DFT results

PtRhB2 [I-4m2, #119], pressurized to 4.5 GPa by PET-MAD-S 1.6 (machine-learned potential) => lowest Γ-point phonon frequency excluding acoustic modes (imaginary reported as negative) 130.4 cm^-1
In7NSb6 [R3m, #160] by PBEsol => lowest Γ-point phonon frequency excluding acoustic modes (imaginary reported as negative) -34.01 cm^-1
Na3AgO2 [Ibam] by r²SCAN => lowest Γ-point phonon frequency excluding acoustic modes (imaginary reported as negative) 99.79 cm^-1, orientationally averaged electronic relative permittivity εr,∞ 3.737, mean long-wavelength refractive index 1.933
HgSiF6 [R-3] by r²SCAN => lowest Γ-point phonon frequency excluding acoustic modes (imaginary reported as negative) 113.4 cm^-1
TiNiAg [I4mm] by HSE06 => lowest Γ-point phonon frequency excluding acoustic modes (imaginary reported as negative) 156.8 cm^-1
Ca2BiInS5 [Cmc21, #36] by PBEsol => lowest Γ-point phonon frequency excluding acoustic modes (imaginary reported as negative) 41.37 cm^-1, orientationally averaged electronic relative permittivity εr,∞ 8.466, mean long-wavelength refractive index 2.910
CuGeF6 [P-1, #2], -1.5% (001) biaxial strain by HSE06 => lowest Γ-point phonon frequency excluding acoustic modes (imaginary reported as negative) 97.98 cm^-1
K6Cu2IBr3 [C2, #5] by HSE06 => lowest Γ-point phonon frequency excluding acoustic modes (imaginary reported as negative) 43.89 cm^-1
MoSe2 [P42/mnm, #136] by r²SCAN => lowest Γ-point phonon frequency excluding acoustic modes (imaginary reported as negative) -45.05 cm^-1
Cu3Ag [P63/mmc, #194] by EAM (force field) => lowest Γ-point phonon frequency excluding acoustic modes (imaginary reported as negative) 51.67 cm^-1
RhGaS [Pmn21, #31], +2% [010] uniaxial strain by PBEsol => lowest Γ-point phonon frequency excluding acoustic modes (imaginary reported as negative) 82.20 cm^-1
RuMo5Al2 [P-4m2, #115] by PBEsol => lowest Γ-point phonon frequency excluding acoustic modes (imaginary reported as negative) 137.4 cm^-1, phonon-limited basal-plane resistivity at 300 K 20.02 μΩ-cm, phonon-limited electrical resistivity ρc at 300 K 19.40 μΩ-cm, electron-phonon coupling parameter 0.389, average distance an electron travels between collisions at 300 K 5.987 nm
BaPt2Zn2 [I4/mmm, #139] by r²SCAN => lowest Γ-point phonon frequency excluding acoustic modes (imaginary reported as negative) 63.78 cm^-1
InGa6As5Sb2 [Imm2], at 3 GPa by r²SCAN => lowest Γ-point phonon frequency excluding acoustic modes (imaginary reported as negative) 31.20 cm^-1
SrCaAu2P2 [P-3m1, #164] by PET-MAD-S 1.6 (machine-learned potential) => lowest Γ-point phonon frequency excluding acoustic modes (imaginary reported as negative) 57.32 cm^-1
Ti6Al2N [Fm-3m, #225] by HSE06 => lowest Γ-point phonon frequency excluding acoustic modes (imaginary reported as negative) -152.0 cm^-1
Au2AgZn [P4/mmm, #123] by PBEsol => lowest Γ-point phonon frequency excluding acoustic modes (imaginary reported as negative) 66.02 cm^-1
CoPtRh3Al3 [P4mm, #99] by PBEsol => lowest Γ-point phonon frequency excluding acoustic modes (imaginary reported as negative) 82.09 cm^-1
Pt4Au3Sn [I4/mmm, #139] by MACE-MPA-0 (machine-learned potential) => lowest Γ-point phonon frequency excluding acoustic modes (imaginary reported as negative) 56.45 cm^-1
ZrGaGe2 [I4/mmm, #139] by HSE06 => lowest Γ-point phonon frequency excluding acoustic modes (imaginary reported as negative) 81.55 cm^-1
Ca2PdAu [Fm-3m, #225] by PET-OMat-S (machine-learned potential) => lowest Γ-point phonon frequency excluding acoustic modes (imaginary reported as negative) 48.37 cm^-1
Nb2Pd [Fmmm, #69], (100) plane strained biaxially by +1%, remaining dimensions unchanged by PET-MAD-S 1.6 (machine-learned potential) => lowest Γ-point phonon frequency excluding acoustic modes (imaginary reported as negative) 69.04 cm^-1
In5AlAs3Bi3 [P3m1, #156] by PBEsol => lowest Γ-point phonon frequency excluding acoustic modes (imaginary reported as negative) 17.91 cm^-1
WMoRhCu [Pmmm, #47] by MACE-MPA-0 (machine-learned potential) => lowest Γ-point phonon frequency excluding acoustic modes (imaginary reported as negative) 90.14 cm^-1
SnGe3 [R3m, #160] by PET-MAD-S 1.6 (machine-learned potential) => lowest Γ-point phonon frequency excluding acoustic modes (imaginary reported as negative) 39.34 cm^-1
Mo3S3Se2Te [P3m1, #156], uniaxial ε_[1-100] = +1.6%, ε⊥ = 0 by BEEF-vdW => lowest Γ-point phonon frequency excluding acoustic modes (imaginary reported as negative) 10.24 cm^-1
RbLiTeO4 [I-4, #82] by r²SCAN => lowest Γ-point phonon frequency excluding acoustic modes (imaginary reported as negative) 86.54 cm^-1, orientationally averaged electronic relative permittivity εr,∞ 2.498, mean long-wavelength refractive index 1.581, birefringence (ne − no) 0.018
Ta2O5 [Cmmm, #65], P2/m before relaxation by r²SCAN => lowest Γ-point phonon frequency excluding acoustic modes (imaginary reported as negative) -34.07 cm^-1
TiCu6Al6 [Immm, #71] by PET-OMat-S (machine-learned potential) => lowest Γ-point phonon frequency excluding acoustic modes (imaginary reported as negative) 90.80 cm^-1
NaCdPO4 [I-4, #82] by PBEsol => lowest Γ-point phonon frequency excluding acoustic modes (imaginary reported as negative) 102.2 cm^-1, orientationally averaged electronic relative permittivity εr,∞ 2.603, mean long-wavelength refractive index 1.613, birefringence (ne − no) 0.005
Cs2RbCoO6 [Fm-3m, #225] by PET-OMat-S (machine-learned potential) => lowest Γ-point phonon frequency excluding acoustic modes (imaginary reported as negative) -191.6 cm^-1
In2GaAs2Bi [Cm, #8] by PBEsol (remark: metallic, and in good metals electrons carry most of the heat; the lattice part leaves out scattering by electrons, so may be too high) => lowest Γ-point phonon frequency excluding acoustic modes (imaginary reported as negative) 28.68 cm^-1, orientation-averaged phonon thermal conductivity at 300 K 4.451 W m⁻¹ K⁻¹, orientation-averaged phonon thermal conductivity at 300 K for isotopically pure material 4.457 W m⁻¹ K⁻¹